LuBiO3 in P4/nmm / r2SCANh / calculated band gap: 1.17 eV
SrNi4Cu in P-6m2 / DFT-r2SCAN / calculated band gap: 0.00 eV
La3Pt2 in R-3 / DFT-r2SCAN / calculated band gap: 0.00 eV
ordered InP0.5As0.5 in P3m1, (11-20) slab, film thickness 6.4 Å / HSE03 / calculated band gap: 1.61 eV